Task: estimate the r2SCAN result for CaGa2As2 [R-3m] (at a temperature of 300 K).
Answer: phonon thermal conductivity along the a axis 8.6 W m-1 K-1, b-direction phonon thermal conductivity k_ph 8.6 W m-1 K-1 and lattice thermal conductivity along [001] 7.1 W m-1 K-1

Task: estimate the r2SCAN+SOC result for La2Fe3Co [R-3m].
Answer: magnetic polarization J (spin only) 0.80 T

Task: estimate the PBEsol result for TlVMoO6 [P-1].
Answer: atomic volume 15 Å³/atom

Q: What does r2SCAN+U give for Na3Sr2WO6 [C2/m]?
A: The T_MF is 7.2 K, the Curie–Weiss temperature is -7.7 K, the width of the magnon spectrum is 3.9 meV, the fastest spin-wave speed is 3.9 km s⁻¹ and the minimum spin-wave velocity is 0.28 km s⁻¹.

Task: estimate the SOGGA result for an In-for-Sn substitution (site 3 of 3) in AuCu7Sn8 [P2/m] (1-in-16 replacement) (remark: doubtful: it includes the strain energy of another functional's geometry).
Answer: substitution energy 0.2 eV

Q: What does HSE03 give for CuFeBr2I2 [P1] (under biaxial strain of +2% in the (001) plane) (remark: doubtful)?
A: The CBM effective mass is 7.61 m₀.

Q: What does r2SCAN+SOC give for free holes in Cs2Pt3S4 [Fmmm]?
A: The peak τ-scaled power factor σS²/τ at 300 K is 9.1 ×10¹⁰ W/(m K² s), the peak τ-scaled power factor σS²/τ at 600 K is 12 ×10¹⁰ W/(m K² s) and the peak τ-scaled power factor σS²/τ at 900 K is 11 ×10¹⁰ W/(m K² s).

Q: What does r2SCAN+U give for FrTiVF6 [Imma]?
A: The Curie temperature (Tc) is 37 K, the T_MF is 56 K, the Curie–Weiss temperature is 38 K, the width of the magnon spectrum is 33 meV, the spin-wave stiffness is 35 meV Å² and the exchange stiffness constant A_ex is 0.37 pJ/m.

Q: What does r2SCAN give for MnPd2Sn4 [R-3m]?
A: The density of states at the Fermi level with spin-orbit coupling is 0.36 per eV per atom.

Task: estimate the r2SCAN result for Mo3Fe8Ru [P3m1].
Answer: shear modulus 89.1 GPa, elastic modulus 231 GPa, transverse contraction ratio 0.30, density 8.97 g/cc, modulus of hydrostatic compression 189 GPa and universal anisotropy factor A_U 0.05

Task: estimate the r2SCAN+SOC result for Ba2Zn(PO4)2 [C2/m].
Answer: spin splitting ΔE_VB 0.00 meV, valence-band spin-splitting coefficient α 0.00 eV Å, spin splitting Δ_CB 0.00 meV and spin-splitting coefficient α for conduction electrons 0.00 eV Å

Q: What does r2SCAN with hybrid band edges give for amorphous Be2La2O5 on GaN (remark: a learned potential made the glass; this method failed a lab check: barrier for electrons)?
A: The conduction-edge offset (Be2La2O5 relative to GaN) is 1.86 eV.

Q: What does PBEsol give for Ca2GeSiN4 [I-4]?
A: The CBM effective mass is 0.35 m₀.

Task: estimate the r2SCAN+U result for MgNi2O4 [P-1].
Answer: electron effective mass at 10° from the b axis 2.0 m₀, electron effective mass along a direction 35° from [11−1] 7.2 m₀ and electron effective mass along a direction 30° from [101] 45 m₀

Q: What does r2SCAN+rVV10 with HSE06 band edges give for P63/mmc Hf2S(0001) on Fm-3m LiF(100) (remark: this method failed a lab check: a barrier's change between two metals on one substrate)?
A: The Schottky barrier Φ_n is 4.89 eV and the Schottky barrier Φ_p is 6.96 eV.

Task: estimate the HSE06 result for RbTlFe2Cl8 [C2/m].
Answer: largest absolute integrated magnetization in any Fe atomic sphere 3.94 Bohr magnetons and largest absolute integrated magnetization in any Cl atomic sphere 0.14 Bohr magnetons